Computed values

When SrAgAs in P6_3/mmc is calculated with r²SCAN, the one-dimensional rms displacement of Sr atoms at 298 K is 0.103 Å, the one-dimensional rms displacement of Ag atoms at 298 K is 0.112 Å and the one-dimensional rms displacement of As atoms at 298 K is 0.102 Å.

We ran r²SCAN on double perovskite Ba2ScNbO6 in Fm-3m and found that its one-dimensional rms displacement of Ba atoms at 298 K is 0.077 Å, its one-dimensional rms displacement of Sc atoms at 298 K is 0.062 Å, its one-dimensional rms displacement of Nb atoms at 298 K is 0.054 Å and its one-dimensional rms displacement of O atoms at 298 K is 0.085 Å.

We ran r²SCAN on Ru2Sb3P in Pm and found that its one-dimensional rms displacement of Ru atoms at 298 K is 0.057 Å, its one-dimensional rms displacement of Sb atoms at 298 K is 0.064 Å and its one-dimensional rms displacement of P atoms at 298 K is 0.067 Å.

When EuPt2 in Fd-3m is calculated with r²SCAN, the one-dimensional rms displacement of Eu atoms at 298 K is 0.088 Å and the one-dimensional rms displacement of Pt atoms at 298 K is 0.077 Å.

We ran r²SCAN on BaPr2Sc2O7 in P42/mnm and found that its one-dimensional rms displacement of Ba atoms at 298 K is 0.084 Å, its one-dimensional rms displacement of Pr atoms at 298 K is 0.066 Å, its one-dimensional rms displacement of Sc atoms at 298 K is 0.063 Å and its one-dimensional rms displacement of O atoms at 298 K is 0.086 Å.

When CuZrF6·4H2O in P2_1/c is calculated with r²SCAN+rVV10, the one-dimensional rms displacement of Cu atoms at 298 K is 0.117 Å, the one-dimensional rms displacement of Zr atoms at 298 K is 0.109 Å, the one-dimensional rms displacement of O atoms at 298 K is 0.148 Å, the one-dimensional rms displacement of H atoms at 298 K is 0.202 Å and the one-dimensional rms displacement of F atoms at 298 K is 0.167 Å.

When MgMnVF6 in P42nm is calculated with r²SCAN+U, the one-dimensional rms displacement of Mg atoms at 298 K is 0.084 Å, the one-dimensional rms displacement of Mn atoms at 298 K is 0.087 Å, the one-dimensional rms displacement of V atoms at 298 K is 0.077 Å and the one-dimensional rms displacement of F atoms at 298 K is 0.107 Å.

We ran r²SCAN+U on Mg14MnVO16 in P4/mmm and found that its one-dimensional rms displacement of Mg atoms at 298 K is 0.064 Å, its one-dimensional rms displacement of Mn atoms at 298 K is 0.062 Å, its one-dimensional rms displacement of V atoms at 298 K is 0.053 Å and its one-dimensional rms displacement of O atoms at 298 K is 0.064 Å.

When CrAu4 in I4/m is calculated with r²SCAN, the one-dimensional rms displacement of Cr atoms at 298 K is 0.092 Å and the one-dimensional rms displacement of Au atoms at 298 K is 0.092 Å.

We ran r²SCAN on LaCr4Se8 in R-3m and found that its one-dimensional rms displacement of La atoms at 298 K is 0.111 Å, its one-dimensional rms displacement of Cr atoms at 298 K is 0.101 Å and its one-dimensional rms displacement of Se atoms at 298 K is 0.103 Å.

We ran r²SCAN on CaNbO3 in Pnma and found that its one-dimensional rms displacement of Ca atoms at 298 K is 0.090 Å, its one-dimensional rms displacement of Nb atoms at 298 K is 0.054 Å and its one-dimensional rms displacement of O atoms at 298 K is 0.081 Å.

When normal spinel Mg2SnO4 in Fd-3m is calculated with r²SCAN, the one-dimensional rms displacement of Mg atoms at 298 K is 0.070 Å, the one-dimensional rms displacement of Sn atoms at 298 K is 0.060 Å and the one-dimensional rms displacement of O atoms at 298 K is 0.073 Å.

When InGeSbO6 in P4_2nm is calculated with r²SCAN, the one-dimensional rms displacement of In atoms at 298 K is 0.060 Å, the one-dimensional rms displacement of Ge atoms at 298 K is 0.055 Å, the one-dimensional rms displacement of Sb atoms at 298 K is 0.050 Å and the one-dimensional rms displacement of O atoms at 298 K is 0.072 Å.

We ran r²SCAN on Sr3MgGeN4 in Pnna and found that its one-dimensional rms displacement of Sr atoms at 298 K is 0.088 Å, its one-dimensional rms displacement of Mg atoms at 298 K is 0.077 Å, its one-dimensional rms displacement of Ge atoms at 298 K is 0.068 Å and its one-dimensional rms displacement of N atoms at 298 K is 0.088 Å.

We ran r²SCAN on Y2O3 in R-3c and found that its one-dimensional rms displacement of Y atoms at 298 K is 0.066 Å and its one-dimensional rms displacement of O atoms at 298 K is 0.079 Å.

When YMn8Fe4 in Cm is calculated with r²SCAN, the one-dimensional rms displacement of Y atoms at 298 K is 0.078 Å, the one-dimensional rms displacement of Mn atoms at 298 K is 0.078 Å and the one-dimensional rms displacement of Fe atoms at 298 K is 0.072 Å.

When Mn2TaS6 in C2/m is calculated with r²SCAN+rVV10, the one-dimensional rms displacement of Mn atoms at 298 K is 0.106 Å, the one-dimensional rms displacement of Ta atoms at 298 K is 0.121 Å and the one-dimensional rms displacement of S atoms at 298 K is 0.109 Å.

We ran r²SCAN on Sr3Ga3N5 in P-1 and found that its one-dimensional rms displacement of Sr atoms at 298 K is 0.092 Å, its one-dimensional rms displacement of Ga atoms at 298 K is 0.071 Å and its one-dimensional rms displacement of N atoms at 298 K is 0.087 Å.

We ran r²SCAN on LiH in Fm-3m and found that its one-dimensional rms displacement of Li atoms at 298 K is 0.117 Å and its one-dimensional rms displacement of H atoms at 298 K is 0.149 Å.

We ran r²SCAN on double perovskite LiBa2ReO6 in Fm-3m and found that its one-dimensional rms displacement of Li atoms at 298 K is 0.145 Å, its one-dimensional rms displacement of Ba atoms at 298 K is 0.086 Å, its one-dimensional rms displacement of Re atoms at 298 K is 0.066 Å and its one-dimensional rms displacement of O atoms at 298 K is 0.094 Å.

We ran r²SCAN on alpha-MgH2 in P42/mnm and found that its one-dimensional rms displacement of Mg atoms at 298 K is 0.096 Å and its one-dimensional rms displacement of H atoms at 298 K is 0.154 Å.